Computed values

DFT-r2SCAN gives Y2Ta3Ge4 [P21/c] a states at Fermi level with spin-orbit coupling of 0.41 per eV per atom.
DFT-r2SCAN predicts that YbIr2Si2 [I4/mmm, tetragonal] has a states at Fermi level with spin-orbit coupling of 1.07 per eV per atom.
r²SCAN+rVV10 predicts that Ba10Sb4O3 [I4/mmm, tetragonal] has a states at Fermi level with spin-orbit coupling of 0.42 per eV per atom.
r²SCAN+rVV10 gives BiInS2 [R-3m, rhombohedral] a states at Fermi level with spin-orbit coupling of 0.15 per eV per atom.
DFT-r2SCAN predicts that ordered Ba2.5Sr0.5Pt2 [C2/m, monoclinic] has a states at Fermi level with spin-orbit coupling of 0.42 per eV per atom.
DFT-r2SCAN gives MgRu4Sb12 [Im-3, cubic] a states at Fermi level with spin-orbit coupling of 0.74 per eV per atom.
DFT-r2SCAN predicts that Sc4MnPt5 [P4/mmm, tetragonal] has a states at Fermi level with spin-orbit coupling of 0.49 per eV per atom and a cohesive energy with spin-orbit coupling of 5.66 eV/atom.
DFT-r2SCAN gives LiLuPtPb [F-43m, cubic] a states at Fermi level with spin-orbit coupling of 0.005 per eV per atom.
DFT-r2SCAN gives Ta4MoRh [P4/mmm, tetragonal] a states at Fermi level with spin-orbit coupling of 0.55 per eV per atom.
DFT-r2SCAN predicts that Y2Ta2GeSi [P4mm] has a states at Fermi level with spin-orbit coupling of 0.32 per eV per atom.
DFT-r2SCAN predicts that HfZr5In3 [P6_3/mcm, hexagonal] has a states at Fermi level with spin-orbit coupling of 1.05 per eV per atom.
DFT-r2SCAN predicts that Ta14WFe [Cmmm, orthorhombic] has a states at Fermi level with spin-orbit coupling of 1.04 per eV per atom and a cohesive energy with spin-orbit coupling of 7.33 eV/atom.
DFT-r2SCAN gives TaVW6 [P4/mmm, tetragonal] a states at Fermi level with spin-orbit coupling of 0.36 per eV per atom and a cohesive energy with spin-orbit coupling of 7.30 eV/atom.
DFT-r2SCAN gives Pd5Cu4Au [P4/mmm, tetragonal] a states at Fermi level with spin-orbit coupling of 0.59 per eV per atom.
DFT-r2SCAN predicts that Hf2Ni2Si3 [Cmcm] has a states at Fermi level with spin-orbit coupling of 0.36 per eV per atom and a cohesive energy with spin-orbit coupling of 5.77 eV/atom.
DFT-r2SCAN predicts that Mo4SnGeC2 [P-6m2, hexagonal] has a states at Fermi level with spin-orbit coupling of 0.56 per eV per atom.
DFT-r2SCAN predicts that Sr2Zn4Sn3Ge [P-4m2, tetragonal] has a states at Fermi level with spin-orbit coupling of 0.26 per eV per atom.
DFT-r2SCAN predicts that La3IrGa3Ge2 [P-62m, hexagonal] has a states at Fermi level with spin-orbit coupling of 0.29 per eV per atom.
DFT-r2SCAN predicts that Hf3ZrPd12 [P4/mmm] has a states at Fermi level with spin-orbit coupling of 0.16 per eV per atom.
DFT-r2SCAN gives Th2B2C3 [Pnnm, orthorhombic] a states at Fermi level with spin-orbit coupling of 0.18 per eV per atom.
DFT-r2SCAN predicts that BaAu2In5 [C2/m] has a states at Fermi level with spin-orbit coupling of 0.33 per eV per atom.
r²SCAN+rVV10 gives CoMnTe2 [P-4m2] a states at Fermi level with spin-orbit coupling of 0.35 per eV per atom.
r²SCAN+rVV10 predicts that La2YBi3 [Immm, orthorhombic] has a states at Fermi level with spin-orbit coupling of 0.16 per eV per atom.
DFT-r2SCAN gives Cu4AgAu7 [P-1, triclinic] a states at Fermi level with spin-orbit coupling of 0.27 per eV per atom.
DFT-r2SCAN predicts that Sc8P3Te3Se [R-3m, rhombohedral] has a states at Fermi level with spin-orbit coupling of 0.46 per eV per atom.
DFT-r2SCAN gives CaCoIrGe2 [I-4m2, tetragonal] a states at Fermi level with spin-orbit coupling of 0.31 per eV per atom.
DFT-r2SCAN predicts that Pd4Pt4Ga [I4/mmm, tetragonal] has a states at Fermi level with spin-orbit coupling of 0.99 per eV per atom.
r²SCAN+rVV10 gives Bi3SiS6 [Cmc21] a states at Fermi level with spin-orbit coupling of 0.30 per eV per atom.
DFT-r2SCAN predicts that SrPt2ZnGa [I-4m2, tetragonal] has a states at Fermi level with spin-orbit coupling of 0.42 per eV per atom.
DFT-r2SCAN predicts that HfPdAl [P-62c, hexagonal] has a states at Fermi level with spin-orbit coupling of 0.41 per eV per atom.
DFT-r2SCAN predicts that Y2Au4Zn3Al [P-4m2, tetragonal] has a states at Fermi level with spin-orbit coupling of 0.48 per eV per atom.
DFT-r2SCAN predicts that Sr2ZrPt4Ga3 [P-4m2, tetragonal] has a states at Fermi level with spin-orbit coupling of 0.66 per eV per atom.